First-principles data

crystal, space group, case, method, result
intermetallic Th₅Sc₃, P4/mmm, -, r2SCAN, maximum ρλ over the transport axes 21.4 ×10⁻¹⁶ Ω m²
intermetallic Ca₅YPd₆, Cmmm, -, r2SCAN, volume-specific absorption cross-section σ_abs/V of a small sphere in H₂O (400–700 nm) 37 μm²/μm³; volume-specific absorption cross-section σ_abs/V of a small sphere in H₂O (700–1350 nm) 3.6 μm²/μm³
Ba₂BeN₂ (barium beryllium nitride), I4/mmm, +1.5% [100] uniaxial strain, PBEsol+D3(BJ), mean atomic volume 19.3 Å^3/atom
BaReO₄ (barium rhenium oxide), I4₁/a, -, r2SCAN, mean Bader basin volume V_Bader of Ba 23.8 Å³; mean Bader basin volume V_Bader of Re 13.0 Å³; mean Bader basin volume V_Bader of O 16.3 Å³
Fe₂HfF₈ (iron hafnium fluoride), I4̄2m, -, r2SCAN+U, m*_DOS (electrons) 4.1 m₀; N_c at 300 K 2.1e+20 cm⁻³; ΔE to next CB (same spin) 0.07 eV; valence-band density-of-states effective mass 25 m₀; N_v at 300 K 3.1e+21 cm⁻³; separation of the two highest valence bands in the VBM spin channel 2.02 eV
intermetallic Nb₂Au₄Cd₃, P3̄m1, at the lattice parameters of Zr₂Au₄Cd₃, PET-MAD-S 1.6 (machine-learned potential), Voigt–Reuss–Hill shear modulus 26.96 GPa; polycrystalline Young's modulus (Hill) 73.44 GPa; single-crystal elastic constant C11 155.1 GPa; single-crystal elastic constant C12 77.71 GPa; single-crystal elastic constant C13 57.26 GPa; single-crystal elastic constant C33 118.1 GPa
Ba(ClO₃)₂ (barium chlorate), Fdd2, -, r2SCAN, VB1–VB2 splitting 0.00 eV
MgSnSb (magnesium tin antimonide), P2₁/m, -, r2SCAN+rVV10, ε_1 at 633 nm 12; imaginary part of the dielectric constant at a wavelength of 633 nm 15
CsHO, Cmc2₁, -, PET-MAD-S 1.6 (machine-learned potential), "Voigt–Reuss–Hill shear modulus 12.30 GPa; polycrystalline Young's modulus (Hill) 30.96 GPa; ν (Hill average) 0.258; longitudinal acoustic velocity (polycrystalline average) 2.888 km/s; speed of sound (shear waves, polycrystal) 1.649 km/s; Debye temperature from elastic wave velocities 206.8 K"
intermetallic SrPd₂Al₃, P6/mmm, -, MS-B86bl, mean atomic volume 19.1 Å^3/atom
TaS (tantalum monosulfide), I4₁md, (116) facet, r2SCAN+rVV10, surface energy σ 1.22 J/m2
Fe₂ZnC (iron zinc carbide), R3m, -, r2SCAN, imaginary part of the interband dielectric function at 3 eV 13; imaginary part of the interband dielectric function at 5 eV 14
Ba₂FeF₆ (barium iron fluoride), Cmce, -, r2SCAN+U shifted to the HSE06 gap, direct-transition absorption onset at α = 1 × 10⁴ cm⁻¹ 4.58 eV; theoretical absorption onset relative to the band gap 0.09 eV; direct-transition absorption onset at α = 10 × 10⁴ cm⁻¹ 7.99 eV; absorption coefficient at 589 nm from direct transitions 0.00 per μm; photovoltaic efficiency limit of a 0.5 μm film from direct optical transitions 0.0 %
intermetallic CaIrAl₆, P4/mmm, -, r2SCAN, calcium 3d density of states at the Fermi energy per eV per calcium atom 0.26; iridium 5d density of states at the Fermi energy per eV per iridium atom 0.27; aluminum 3p density of states at the Fermi energy per eV per aluminum atom 0.29
CuNa₂PS₄, I4̄, -, r2SCAN, VB1–VB2 splitting 0.39 eV
intermetallic MnFe₆Al₅, Cmmm, -, r2SCAN, dν/dP of the highest-wavenumber mode 1.8 cm-1/GPa; γ_i of the highest-frequency mode 0.42; K 91 GPa